DFT results

crystal	symmetry	system	method	remark	result
NiTa₂	Fmmm, orthorhombic	-	HSEsol	-	lowest optical phonon at the zone centre (negative if imaginary) 90.60 cm⁻¹
Ga₂PSb	R3m, rhombohedral	-	MACE-MPA-0 (machine-learned potential)	-	lowest optical phonon at the zone centre (negative if imaginary) 38.21 cm⁻¹
Mn3Co	Pm-3m	-	LDA	doubtful	lowest optical phonon at the zone centre (negative if imaginary) 141.7 cm⁻¹
HfZn₃Zr₄	P4/mmm, tetragonal	-	PET-OMat-S (machine-learned potential)	-	lowest optical phonon at the zone centre (negative if imaginary) 60.11 cm⁻¹
Si₇Sn	I4̄2m, tetragonal	-	PBEsol	-	lowest optical phonon at the zone centre (negative if imaginary) 101.7 cm⁻¹
LaZnAl3	I-4m2	-	MACE-MPA-0 (machine-learned potential)	-	lowest optical phonon at the zone centre (negative if imaginary) 62.66 cm⁻¹
Zn2CdGe3As6	C2	-	PBEsol	-	lowest optical phonon at the zone centre (negative if imaginary) 52.25 cm⁻¹
Sr2PtCu	R3m	-	MACE-MPA-0 (machine-learned potential)	-	lowest optical phonon at the zone centre (negative if imaginary) 74.27 cm⁻¹
AlGaNP	Pmn2₁, orthorhombic	-	PBEsol	-	lowest optical phonon at the zone centre (negative if imaginary) 87.95 cm⁻¹
O₆Sc₃Y	P3m1, trigonal	-	PBEsol	-	lowest optical phonon at the zone centre (negative if imaginary) 95.29 cm⁻¹
Ba₂Br₆NaTl	R3, rhombohedral	-	PET-OMat-S (machine-learned potential)	-	lowest optical phonon at the zone centre (negative if imaginary) 33.05 cm⁻¹
ω-Ti	-	uniaxially strained by -1.5% along [0001]	r2SCAN	-	lowest optical phonon at the zone centre (negative if imaginary) 147.9 cm⁻¹
Al₂Co₂GeSi	Imma, orthorhombic	-	PBEsol	-	lowest optical phonon at the zone centre (negative if imaginary) 137.6 cm⁻¹
CdPdAu6	I4/mmm	at 2 GPa	PET-OMat-S (machine-learned potential)	-	lowest optical phonon at the zone centre (negative if imaginary) 50.29 cm⁻¹
GaInS₄Zn	I4̄, tetragonal	-	PBEsol	-	lowest optical phonon at the zone centre (negative if imaginary) 88.16 cm⁻¹; mean electronic relative permittivity 6.387; long-wavelength refractive index (mean over directions) 2.527; birefringence (extraordinary less ordinary index) -0.028
Ba2SrRuO6	I4/m	-1.5% biaxial strain in the (001) plane	PET-OMat-S (machine-learned potential)	not the ground state	lowest optical phonon at the zone centre (negative if imaginary) 62.07 cm⁻¹
LaMo₂N₆Y	Amm2, orthorhombic	-1.5% biaxial strain parallel to (010)	PBEsol	-	lowest optical phonon at the zone centre (negative if imaginary) 86.64 cm⁻¹
AuNi₂Pt₃	P4/mmm, tetragonal	at p = 5 GPa	r2SCAN	doubtful	lowest optical phonon at the zone centre (negative if imaginary) 56.72 cm⁻¹
MoSi2-type AlCr₂	-	-0.8% biaxial strain parallel to (110)	HISS	-	lowest optical phonon at the zone centre (negative if imaginary) 275.0 cm⁻¹
AlSc₂Zn	P4/mmm, tetragonal	+3% biaxial strain parallel to (110), zero out-of-plane strain	PET-OMAD-S (machine-learned potential)	-	lowest optical phonon at the zone centre (negative if imaginary) 143.4 cm⁻¹
NbNiTa	Fmmm, orthorhombic	-	PBEsol	-	lowest optical phonon at the zone centre (negative if imaginary) 82.83 cm⁻¹; electron-phonon coupling constant λ 0.761; electrons' mean free path at 300 K 1.867 nm
Ga₂HgSe₄	P4̄2m, tetragonal	-	LDA	-	lowest optical phonon at the zone centre (negative if imaginary) 46.56 cm⁻¹
As₂Ca₂Sr	P3̄m1, trigonal	-	PBEsol	-	lowest optical phonon at the zone centre (negative if imaginary) 96.76 cm⁻¹; mean electronic relative permittivity 7.498; long-wavelength refractive index (mean over directions) 2.738; birefringence (extraordinary less ordinary index) 0.109
AuCoPd₂	P4/mmm, tetragonal	-	PBEsol	-	lowest optical phonon at the zone centre (negative if imaginary) 83.99 cm⁻¹
TiZr2	P6/mmm	-	SevenNet-0 (machine-learned potential)	-	lowest optical phonon at the zone centre (negative if imaginary) -58.92 cm⁻¹
Al₂Cu₂PtRu	Fmm2, orthorhombic	-	PET-OMat-S (machine-learned potential)	-	lowest optical phonon at the zone centre (negative if imaginary) -118.3 cm⁻¹
PdPt₃S₄	C2/m, monoclinic	-	PBEsol	-	lowest optical phonon at the zone centre (negative if imaginary) -95.71 cm⁻¹
MgSc₈ZnZr₂	I4/mmm, tetragonal	-	MACE-MPA-0 (machine-learned potential)	-	lowest optical phonon at the zone centre (negative if imaginary) 73.79 cm⁻¹
Cs4Cd2SnSi	Amm2	-	PET-OMat-S (machine-learned potential)	-	lowest optical phonon at the zone centre (negative if imaginary) 29.72 cm⁻¹
IrRu₅V₂	Amm2, orthorhombic	-	PET-MAD-S 1.6 (machine-learned potential)	-	lowest optical phonon at the zone centre (negative if imaginary) 68.61 cm⁻¹
In₂Pd₃S₂	R3̄m, rhombohedral	-	PBEsol	-	lowest optical phonon at the zone centre (negative if imaginary) 59.73 cm⁻¹; resistivity from phonons at 300 K (in the basal plane) 48.64 μΩ cm; resistivity from phonons at 300 K (along c) 64.65 μΩ cm; electron-phonon coupling constant λ 0.355; electrons' mean free path at 300 K 7.226 nm
Cd₄Hg₂STe₅	P3m1, trigonal	-	PET-OMAD-S (machine-learned potential)	-	lowest optical phonon at the zone centre (negative if imaginary) 14.17 cm⁻¹